Simulation summary

CrNbHfN$_{3}$ (Imm2, orthorhombic) was studied in PBEsol+DMFT, where its largest long-lived d-shell local moment in the paramagnetic state equals 2.441 Bohr magnetons and its maximum instantaneous local moment of a d shell equals 2.825 Bohr magnetons. Within PBEsol+DMFT, Sc$_{5}$CoGa$_{4}$ (P4/mmm, tetragonal) ((001) biaxial strain, ε$_{∥}$ = -3%, ε$_{⊥}$ = 0) is found to have a largest long-lived d-shell local moment in the paramagnetic state of 0.403 Bohr magnetons, a maximum instantaneous local moment of a d shell of 1.472 Bohr magnetons and a quasi-particle mass in units of the bare band mass of 1.256. W2Ru7Co3 (Pm) was studied in PBEsol+DMFT, where its largest long-lived d-shell local moment in the paramagnetic state equals 0.402 Bohr magnetons, its maximum instantaneous local moment of a d shell equals 1.572 Bohr magnetons and its quasi-particle mass in units of the bare band mass equals 1.343. Ti substituting for Ge in Fe2CoGe (F-43m) (1 in 8) was studied in PBEsol+DMFT, where its largest long-lived d-shell local moment in the paramagnetic state equals 2.579 Bohr magnetons and its maximum instantaneous local moment of a d shell equals 2.772 Bohr magnetons. Cu2TiS3 (Cc) (on the lattice of Cu2SnS3) was studied in PBEsol+DMFT, where its largest long-lived d-shell local moment in the paramagnetic state equals 0.061 Bohr magnetons and its maximum instantaneous local moment of a d shell equals 1.487 Bohr magnetons. Within PBEsol+DMFT, HfZr$_{3}$Co$_{4}$Pd$_{4}$In$_{4}$ (P-43m, cubic) (lattice parameters set to HfZr$_{3}$Co$_{4}$Ni$_{4}$In$_{4}$ values) is found to have a largest long-lived d-shell local moment in the paramagnetic state of 0.756 Bohr magnetons, a maximum instantaneous local moment of a d shell of 1.533 Bohr magnetons and a quasi-particle mass in units of the bare band mass of 2.095. Within PBEsol+DMFT, VCrFeSi (F-43m) is found to have a largest long-lived d-shell local moment in the paramagnetic state of 0.451 Bohr magnetons, a maximum instantaneous local moment of a d shell of 1.915 Bohr magnetons and a quasi-particle mass in units of the bare band mass of 1.414. Fe$_{7}$Pd$_{9}$ (I4/mmm, tetragonal) was studied in PBEsol+DMFT (remark: not the ground state), where its largest long-lived d-shell local moment in the paramagnetic state equals 2.839 Bohr magnetons and its maximum instantaneous local moment of a d shell equals 2.972 Bohr magnetons. A neutral vacancy on the Cr sublattice (VCr) (site 2 of 2) in MnCr$_{2}$GeSe$_{6}$ (R3, rhombohedral) (30-atom simulation cell) was studied in PBEsol+DMFT, where its largest long-lived d-shell local moment in the paramagnetic state equals 3.841 Bohr magnetons and its maximum instantaneous local moment of a d shell equals 3.974 Bohr magnetons. CoTe$_{5}$ (Cmmm, orthorhombic) was studied in PBEsol+DMFT, where its largest long-lived d-shell local moment in the paramagnetic state equals 0.356 Bohr magnetons, its maximum instantaneous local moment of a d shell equals 1.351 Bohr magnetons and its quasi-particle mass in units of the bare band mass equals 1.286. Within PBEsol+DMFT, NbO$_{2}$ (C2/m, monoclinic) is found to have a largest long-lived d-shell local moment in the paramagnetic state of 0.133 Bohr magnetons, a maximum instantaneous local moment of a d shell of 1.460 Bohr magnetons and a quasi-particle mass in units of the bare band mass of 1.144. Within PBEsol+DMFT, a thin film exposing the (0001) face of Ru$_{2}$Co$_{5}$ (slab thickness ca. 14 Å, Miller indices {111} in the underlying cubic lattice, Fe substitution at the outermost Ru positions) is found to have a largest long-lived d-shell local moment in the paramagnetic state of 2.321 Bohr magnetons and a maximum instantaneous local moment of a d shell of 2.662 Bohr magnetons. Within PBEsol+DMFT, MnNiSeS (Pmm2, orthorhombic) (uniaxial ε_[010] = +2%, ε$_{⊥}$ = 0) is found to have a largest long-lived d-shell local moment in the paramagnetic state of 1.632 Bohr magnetons, a maximum instantaneous local moment of a d shell of 2.593 Bohr magnetons and a quasi-particle mass in units of the bare band mass of 2.411. CaNbNO2 (P4mm) was studied in PBEsol+DMFT, where its largest long-lived d-shell local moment in the paramagnetic state equals 0.053 Bohr magnetons and its maximum instantaneous local moment of a d shell equals 1.452 Bohr magnetons. PbMn2F6 (P-31m) (on the lattice of PbCo2F6) was studied in PBEsol+DMFT, where its largest long-lived d-shell local moment in the paramagnetic state equals 4.904 Bohr magnetons and its maximum instantaneous local moment of a d shell equals 4.914 Bohr magnetons. MnPt$_{3}$Ni$_{4}$ (P4/mmm, tetragonal) ((001) in-plane biaxial strain of +0.5%) was studied in PBEsol+DMFT (remark: not the ground state), where its largest long-lived d-shell local moment in the paramagnetic state equals 3.470 Bohr magnetons and its maximum instantaneous local moment of a d shell equals 3.641 Bohr magnetons. Within PBEsol+DMFT, CrPdNi$_{4}$ (F-43m, cubic) (remark: not the ground state) is found to have a largest long-lived d-shell local moment in the paramagnetic state of 4.149 Bohr magnetons and a maximum instantaneous local moment of a d shell of 4.268 Bohr magnetons. Within PBEsol+DMFT, the (1 1 0) surface of Hf$_{5}$Mn$_{4}$Fe (P4/mmm, tetragonal) (thickness t = 8.8 Å) is found to have a largest long-lived d-shell local moment in the paramagnetic state of 3.068 Bohr magnetons and a maximum instantaneous local moment of a d shell of 3.326 Bohr magnetons. A substitutional Mn impurity at the Sb site (MnSb) (site 1 of 3) in SbTe (P-3m1, trigonal) (1/18 substitution) was studied in PBEsol+DMFT, where its largest long-lived d-shell local moment in the paramagnetic state equals 4.749 Bohr magnetons and its maximum instantaneous local moment of a d shell equals 4.777 Bohr magnetons. Within PBEsol+DMFT, NiPdZn$_{10}$ (Imm2, orthorhombic) (uniaxial strain ε = +2.25% along [010]) is found to have a largest long-lived d-shell local moment in the paramagnetic state of 0.043 Bohr magnetons, a maximum instantaneous local moment of a d shell of 0.868 Bohr magnetons and a quasi-particle mass in units of the bare band mass of 1.051. Nd$_{2}$MnReSi$_{2}$ (P-4m2, tetragonal) (lattice parameters set to Nd$_{2}$MnReGe$_{2}$ values) was studied in PBEsol+DMFT, where its largest long-lived d-shell local moment in the paramagnetic state equals 2.562 Bohr magnetons and its maximum instantaneous local moment of a d shell equals 2.960 Bohr magnetons. Y$_{6}$Co$_{4}$AgAu (I4/mmm, tetragonal) was studied in PBEsol+DMFT, where its largest long-lived d-shell local moment in the paramagnetic state equals 0.384 Bohr magnetons, its maximum instantaneous local moment of a d shell equals 1.466 Bohr magnetons and its quasi-particle mass in units of the bare band mass equals 1.560. Within PBEsol+DMFT, the (0 0 1) surface of NbZnGa (P4/nmm, tetragonal) (thickness t = 13.6 Å) is found to have a largest long-lived d-shell local moment in the paramagnetic state of 0.247 Bohr magnetons, a maximum instantaneous local moment of a d shell of 1.822 Bohr magnetons and a quasi-particle mass in units of the bare band mass of 1.175. Within PBEsol+DMFT, YNiSiN (P4/nmm, tetragonal) is found to have a largest long-lived d-shell local moment in the paramagnetic state of 0.072 Bohr magnetons, a maximum instantaneous local moment of a d shell of 0.978 Bohr magnetons and a quasi-particle mass in units of the bare band mass of 1.133.